We ran HSE06 on W migration by the interstitial mechanism in BAs [F-43m] (zinc-blende, charge 0) (remark: In r2SCAN the search met a form with two or more host atoms on other elements' sites, 2.8 eV under the path's top) and found that its barrier to long-range migration in three dimensions is 3.49 eV. When amorphous Ni–Cu–Ta–Co (54 at.% Ni, 21 at.% Cu, 13 at.% Ta and 12 at.% Co) is calculated with r2SCAN (remark: a learned potential made the glass), the density is 10.63 g cm⁻³, the mean coordination number is 12.3, the mean nearest-neighbour bond distance is 2.548 Å and the energy of formation ΔEf is 0.0213 eV per atom. When C₇H₆N₄Zn [C2/c] is calculated with r2SCAN+rVV10, the electron effective mass parallel to the layers is 2.7 m₀, the conduction-band density-of-states effective mass is 2.4 m₀, the effective DOS Nc (T = 300 K) is 9.1e+19 cm^-3, the energy difference between the first and second conduction bands is 0.13 eV, the effective mass of holes is 6.2 m₀ and the in-plane hole mass is 4.6 m₀. When Cs2AgAlAs2 [Ibam] is calculated with r2SCAN+rVV10, the mean Bader atomic volume of cesium is 36.3 Å³, the mean Bader atomic volume of silver is 21.2 Å³, the mean Bader atomic volume of aluminum is 7.6 Å³ and the mean Bader atomic volume of arsenic is 35.0 Å³.